DFT results

| compound | symmetry | case | method | remark | result |
|---|---|---|---|---|---|
| perovskite gadolinium scandate | - | under uniaxial strain of -3% in the [001] direction, other dimensions fixed | HSE | - | lowest optical phonon at the zone centre (negative if imaginary) 88.85 cm⁻¹ |
| Li2USeS2 | C2/m | - | r²SCAN | - | formation energy -1.6 eV per atom |
| Co3Cr3Sb2O16 | P1 | - | r2SCAN+U | - | electrons per atom (filled shells, Sb 5p) 1.0; band centre from the valence band top (filled shells, Sb 5p) -5.52 eV; electrons per atom (filled shells, O 2p) 4.9; band centre from the valence band top (filled shells, O 2p) -3.38 eV |
| Na3Ce2Cl8 | C2/m | - | HSE | - | sizes of the largest moments within atomic spheres (Ce) 1.34 μB |
| sarrabusite (Pb5Cu(SeO3)4Cl4) | - | - | r2SCAN+U | - | mean field temperature 35 K; Curie Weiss temperature -35 K; magnon bandwidth 18 meV; fastest magnon speed 15 km/s |
| SrCa3Se8 | P2 | - | GGA-PBEsol | - | hole mass (harmonic mean over directions) 0.703 m_e; shear modulus (Hill average) 20.09 GPa; Young's modulus (Hill average) 52.44 GPa; highest zone-centre vibration of the computed cell 233.3 cm⁻¹; energy of mixing from SrSe2 and CaSe2 in the C2/c structure 3.332 meV/atom; Poisson's ratio (Hill average) 0.305 |
| La2GeSe | Pmmn | - | r2SCAN+rVV10 | - | states at the Fermi level 0.15 per eV per atom |
| AgSnSe2 | R-3m | - | r²SCAN | - | interband ε2 (0.5 eV) 0.00; interband ε2 (0.75 eV) 0.09; interband ε2 (1 eV) 0.60; interband ε2 (1.25 eV) 1.6; interband ε2 (1.5 eV) 3.9; interband ε2 (2 eV) 20 |
| BaNbNiAs2 | I-4m2 | V_As^0, 25-atom simulation cell, with respect to the elemental phases | MACE-MPA-0 (machine-learned potential) | - | formation energy 2.8 eV |
| LaY5Sc2O12 | P1 | at 9 GPa | GGA-PBEsol | - | volume 13 Å³ per atom |
| Hf2V2C3N | Pmmm | Va_V^0 (next to 4 C and 2 N), 32-atom supercell | r²SCAN | - | density of states within about 0.4 eV of the Fermi level 0.445 states/eV per atom |
| calcium dodecahydro-closo-dodecaborate | C2/c | V_H, Wyckoff site 8f, x = 0.23, y = 0.46, z = 0.4 | r2SCAN with HSE06 band edges | further charges may be stable | zero phonon line (electron capture at charge +1) 3.77 eV; relaxation energy (electron capture at charge +1) 0.91 eV; mean phonon energy (electron capture at charge +1) 87 meV; classical barrier to nonradiative capture (electron capture at charge +1) 2.25 eV; emission peak if radiative (electron capture at charge +1) 2.86 eV; emission width at 300 K (electron capture at charge +1) 0.69 eV |
| Sr2MgIr4Sb3 | C222 | Pd_Ir (site 1 of 3), 1 out of 12 | PET-OMat-S (machine-learned potential) | - | substitution energy -0.5 eV |
| TmRuGe | Pnma | - | r²SCAN | - | field gradient Vzz (Ru) 5.52 ×10²¹ V/m²; field gradient's asymmetry (Ru) 0.26; quadrupole coupling size (Ru) 61.4 MHz; highest NQR line (Ru) 18.2 MHz; field gradient Vzz (Ge) 5.92 ×10²¹ V/m²; field gradient's asymmetry (Ge) 0.07 |
| C12H14N2 | P2_1 | - | r2SCAN+rVV10 | - | mean electron effective mass 2.90 electron masses |
| Hg2ZnTe3 | Cc | Zn_Hg, 4a site, fractional coordinates 0.0, 0.26, 0.5, growth limit where the defect forms most readily | r2SCAN+rVV10 with HSE06 band edges | - | formation energy with Fermi level at valence band top (charge 0) 0.07 eV |
| CoAuF5 | C2/c | - | r2SCAN+U | elastically unstable | elastic constant (C11) 94.1 GPa; elastic constant (C12) -8.7 GPa; elastic constant (C13) 21.3 GPa; elastic constant (C22) 99.2 GPa; elastic constant (C23) -7.0 GPa; elastic constant (C33) 104 GPa |
| CdZnSeTe | I2_12_12_1 | at 6 GPa | HSE | without LO-TO splitting | highest zone-center phonon frequency 235 cm⁻¹ |
| KIn3Cr2O8(OH)6 | R-3m | holes | HSE06 with spin–orbit coupling | - | highest power factor over relaxation time (300 K) 8.5 ×10¹⁰ W/(m K² s); highest power factor over relaxation time (600 K) 13 ×10¹⁰ W/(m K² s); highest power factor over relaxation time (900 K) 16 ×10¹⁰ W/(m K² s) |
| TaCo3 | I4/mmm | - | GGA-PBEsol | - | density of states within about 0.2 eV of the Fermi level 1.250 states/eV per atom; energy relative to the R-3m structure 56.45 meV/atom |
| amorphous Ta50Ti50 oxide | - | - | r2SCAN with HSE06's shift | a learned potential made the glass | theoretical Tauc gap 4.164 eV; refractive index at 633 nm 2.276 |
| Hf3Se | Cmcm | lattice parameters set to Ti3Se values | SevenNet-0 (machine-learned potential) | doubtful: it relaxed to a cell whose proportions differ from the given one's by over 8% | lowest optical phonon at the zone centre (negative if imaginary) 49.66 cm⁻¹ |
| BaNiAs | P2_13 | - | r²SCAN | - | formation energy -0.8 eV per atom |
| Li5MnO4 | P-1 | - | r2SCAN+U | - | mean field temperature 38 K; Curie Weiss temperature -43 K |
| quadruple perovskite SrCu3Sn4O12 | - | - | r²SCAN | - | bulk over shear modulus 2.03; longitudinal sound speed 6.92 km/s; transverse sound speed 3.77 km/s; mean sound speed 4.21 km/s; Debye temperature 557 K; minimum lattice thermal conductivity 1.6 W/(m K) |
| AuTa2S6 | C2/m | - | r2SCAN+rVV10 | - | resistivity times mean free path along worst axis 535 ×10⁻¹⁶ Ω m² |
| C-type lanthanum(III) oxide | - | V_O, growth conditions giving the lowest defect formation energy | r2SCAN with HSE06 band edges | - | formation energy with Fermi level in mid gap -1.66 eV |
| Ca2Ir3Ge4 | Cmce | - | r²SCAN | - | theoretical band gap 0.0 eV |
| Mg2ZnWN4 | I-42m | holes | r2SCAN with spin–orbit coupling | - | Seebeck coefficient at 900 K (doping 1e+18 per cm³) 817 μV/K; Seebeck coefficient at 900 K (doping 1e+19 per cm³) 619 μV/K; Seebeck coefficient at 900 K (doping 1e+20 per cm³) 421 μV/K; Seebeck coefficient at 900 K (doping 1e+21 per cm³) 226 μV/K |
| Ba3La4O9 | R3 | CB electrons | HSE06 with spin–orbit coupling | - | highest power factor over relaxation time (300 K) 2.9 ×10¹⁰ W/(m K² s); highest power factor over relaxation time (600 K) 6.9 ×10¹⁰ W/(m K² s); highest power factor over relaxation time (900 K) 9.1 ×10¹⁰ W/(m K² s) |
| (101)-oriented SrHf(AsO4)2 surface | C2/m | terminated by 2 O over 2 O and As | r²SCAN | - | outer atoms move out from slab middle (O) -0.26 Å |
| Li2PbUO6 | R3 | - | r²SCAN | - | nearest neighbours (Li–O) 1.98 Å; nearest neighbours (U–O) 2.07 Å; nearest neighbours (Pb–O) 2.15 Å |